Simulation summary

Calculations on CaTlO6Cl (space group P312) with DFT (r2SCAN) yield a conventional cell volume (Z = 1) of 114.3 Å³ and a volume per atom of 12.70 Å³.